DFT results

Q: What does DFT (r2SCAN) give for monoclinic Ca2La2O5 [C2/m]?
A: The unit-cell volume (108 atoms) is 1710 Å³.

Task: estimate the DFT (r2SCAN) result for Na3WO3F3 [R3].
Answer: unit-cell volume (hexagonal axes, 30 atoms) 395.4 Å³

Task: estimate the DFT (r2SCAN) result for Li2GeMoN4 [I-4].
Answer: unit-cell volume (Z = 2) 189.3 Å³ and volume per atom 11.83 Å³

Task: estimate the hybrid DFT (HSE06) result for cubic Cu3Li [Pm-3m].
Answer: unit-cell volume (4 atoms) 48.55 Å³ and volume per atom 12.14 Å³